Computed values

With PET-OMAD-S (machine-learned potential), we obtain for the Sc-In-Tl compound Sc₅In₄Tl (No. 123) a unit cell volume (10 atoms) of 217.2 Å³ and a volume per atom of 21.72 Å³. Calculations on SrCoAsF (No. 129) with r²SCAN yield a unit cell volume (8 atoms) of 138.1 Å³ and a volume per atom of 17.26 Å³. With r²SCAN, we obtain for the Zr-Ga compound ZrGa (No. 63) a unit cell volume (8 atoms) of 153.9 Å³. With PBE, we obtain for KH₂F₂(BF₄) (No. 5) a unit cell volume of 285.2 Å³ and a number of formula units Z of 2. Calculations on sodium bifluoride (No. 166) with N12 yield a unit cell volume (hexagonal axes, Z = 3) of 140.4 Å³. Calculations on indium vanadate-III with PBEsol yield a unit cell volume of 325.7 Å³ and a number of atoms in the cell of 24. With PET-OMAD-S (machine-learned potential), we obtain for silver gold aluminum antimonide (Ag₇AuAl₂Sb) (No. 8) a unit cell volume of 376.3 Å³ and a number of formula units Z of 2. Calculations on Ti2Os4GeAs (P4/mmm) with r²SCAN yield a unit cell volume (Z = 1) of 114.6 Å³ and a volume per atom of 14.32 Å³.